DFT results

## cubic perovskite KMnF3 (space group Pm-3m)
B3LYP results
theoretical band gap: 5.17 eV